Computed values

1. half-Heusler TiPtGe, (110) plane strained biaxially by +3%: PBEsol on HSE06 bands + spin-orbit coupling orientation-averaged mobility of holes at 300 K 124.1 cm²/(V s), in-plane averaged hole mobility μh (strained plane, T = 300 K) 79.78 cm²/(V s), 300 K hole mobility in the direction normal to the strained plane 212.8 cm²/(V s)